Simulation summary

Formula & Space group & Method & Result \\
\hline
Ac$_{4}$Cl$_{5}$Co & Immm, orthorhombic & r²SCAN+rVV10 & energy above the ground-state hull 84 meV per atom; atomisation energy per atom 4.58 eV per atom; total DOS at the Fermi energy 0.25 per eV per atom; band value of the electronic specific heat coefficient 5.9 mJ/(mol K²); D$_{calc}$ 6.07 g/cm³; formation energy with SOC -1.885 eV per atom \\
CaNiRuSi$_{2}$ & I-4m2, tetragonal & DFT (r2SCAN) & energy above the ground-state hull 0.0 meV per atom; atomisation energy per atom 5.21 eV per atom; total DOS at the Fermi energy 0.32 per eV per atom; band value of the electronic specific heat coefficient 3.80 mJ/(mol K²); D$_{calc}$ 5.35 g/cm³ \\
La2Fe5C4 & Fmmm & DFT (r2SCAN) & energy above the ground-state hull 223 meV per atom; atomisation energy per atom 5.56 eV per atom; total DOS at the Fermi energy 0.56 per eV per atom; band value of the electronic specific heat coefficient 14.4 mJ/(mol K²); D$_{calc}$ 7.76 g/cm³ \\
Ca2RhIrSi2 & Ibam & DFT (r2SCAN) & energy above the ground-state hull 25 meV per atom; atomisation energy per atom 5.23 eV per atom; total DOS at the Fermi energy 0.44 per eV per atom; band value of the electronic specific heat coefficient 6.18 mJ/(mol K²); D$_{calc}$ 6.10 g/cm³; formation energy with SOC -0.879 eV per atom \\